crystal; space group; theory; result
BaCe2NiS5; I4/mcm; r2SCAN; "Ni 3d-band center vs. VBM (occupied states) -2.88 eV; S 3p PDOS per atom integrated over occupied states 4.8; S 3p-band center vs. VBM (occupied states) -3.16 eV"
CuAlTe2; I-42d; r2SCAN+rVV10; Te 5p-band center vs. VBM (occupied states) -3.36 eV
GeRb2Se3; C2/m; r2SCAN+rVV10; Se 4p-band center vs. VBM (occupied states) -1.39 eV
Br6CdPbSn; P42nm; r2SCAN+rVV10; "Sn 5s-band center vs. VBM (occupied states) -4.86 eV; Sn 5p PDOS per atom integrated over occupied states 1.4; Br 4p PDOS per atom integrated over occupied states 5.5; Br 4p-band center vs. VBM (occupied states) -2.17 eV"
Tl3HBr4; Pmn21; r2SCAN+rVV10; Br 4p-band center vs. VBM (occupied states) -1.87 eV
As3LaSr3; P213; r2SCAN+rVV10; As 4p-band center vs. VBM (occupied states) -1.35 eV
Ba2SnTe4; P21/c; r2SCAN+rVV10; "Te 5s-band center vs. VBM (occupied states) -10.48 eV; Te 5p PDOS per atom integrated over occupied states 4.8; Te 5p-band center vs. VBM (occupied states) -1.85 eV"
Ga2S3TeZn; P1; r2SCAN; "Te 5s-band center vs. VBM (occupied states) -10.46 eV; Te 5p PDOS per atom integrated over occupied states 4.4; Te 5p-band center vs. VBM (occupied states) -1.93 eV; S 3p PDOS per atom integrated over occupied states 4.7; S 3p-band center vs. VBM (occupied states) -2.88 eV"
Bi4Po3Se3; Cm; r2SCAN+rVV10; Se 4p-band center vs. VBM (occupied states) -2.65 eV
KNaPb2Cl6; R3; r2SCAN+rVV10; Cl 3p-band center vs. VBM (occupied states) -2.02 eV
Cl6CuFr2In; Fm-3m; r2SCAN+rVV10; Cl 3p-band center vs. VBM (occupied states) -3.30 eV
NaSbSe3Zn; P21/m; r2SCAN+rVV10; Se 4p-band center vs. VBM (occupied states) -2.22 eV
Br6RbYZn; P312; r2SCAN+rVV10; Br 4p-band center vs. VBM (occupied states) -1.12 eV
BrGaPo; Pnnm; r2SCAN+rVV10; Br 4p-band center vs. VBM (occupied states) -2.37 eV
Br2PuS2; C2/m; r2SCAN+rVV10; Br 4p-band center vs. VBM (occupied states) -2.28 eV
Ag2LiS4U; P2/m; r2SCAN; S 3p-band center vs. VBM (occupied states) -3.09 eV
AtBrEu; Pnma; r2SCAN+rVV10; Br 4p-band center vs. VBM (occupied states) -4.52 eV
KMgSbTe3; P21/m; r2SCAN+rVV10; "Te 5s-band center vs. VBM (occupied states) -10.48 eV; Te 5p PDOS per atom integrated over occupied states 4.8; Te 5p-band center vs. VBM (occupied states) -1.89 eV"
GaSeSi; R-3m; r2SCAN+rVV10; Se 4p-band center vs. VBM (occupied states) -3.46 eV
Ba2FePaS5; Cmc21; r2SCAN+rVV10; "Pa 5f-band center vs. VBM (occupied states) -1.87 eV; S 3p PDOS per atom integrated over occupied states 4.9; S 3p-band center vs. VBM (occupied states) -3.22 eV"
Br4Rb3Tl; I4/mmm; r2SCAN+rVV10; Br 4p-band center vs. VBM (occupied states) -1.45 eV
CeCsS4Sn; P21/m; r2SCAN+rVV10; "Sn 5s-band center vs. VBM (occupied states) -9.36 eV; Sn 5p PDOS per atom integrated over occupied states 2.0; S 3p PDOS per atom integrated over occupied states 4.7; S 3p-band center vs. VBM (occupied states) -2.89 eV"
CeKSe2; R-3m; r2SCAN+rVV10; Se 4p-band center vs. VBM (occupied states) -2.65 eV
TiGeSe6; C2/m; r2SCAN+rVV10; Se 4p-band center vs. VBM (occupied states) -3.18 eV
BaPb2CdBr8; P2/m; r2SCAN+rVV10; "Cd 4d-band center vs. VBM (occupied states) -7.53 eV; Br 4p PDOS per atom integrated over occupied states 5.6; Br 4p-band center vs. VBM (occupied states) -1.63 eV"
Ba14Sn3As12; R3; r2SCAN+rVV10; "As 4s-band center vs. VBM (occupied states) -9.35 eV; As 4p PDOS per atom integrated over occupied states 4.7; As 4p-band center vs. VBM (occupied states) -1.18 eV"
Li2MnNpS4; P2/m; r2SCAN; S 3p-band center vs. VBM (occupied states) -2.83 eV
AlCr4CuS8; F-43m; r2SCAN; S 3p-band center vs. VBM (occupied states) -3.36 eV
Li2S6UV2; C2/m; r2SCAN; S 3p-band center vs. VBM (occupied states) -3.13 eV
AcNd2Te6Tl3; C2/m; r2SCAN+rVV10; "Ac 5f-band center vs. VBM (occupied states) -3.25 eV; Te 5s PDOS per atom integrated over occupied states 1.7; Te 5s-band center vs. VBM (occupied states) -10.79 eV; Te 5p PDOS per atom integrated over occupied states 4.5; Te 5p-band center vs. VBM (occupied states) -2.30 eV"
AgBiI6Li2; R3; r2SCAN+rVV10; I 5p-band center vs. VBM (occupied states) -1.77 eV
CaSb2Te4; R-3m; r2SCAN+rVV10; Te 5p-band center vs. VBM (occupied states) -2.54 eV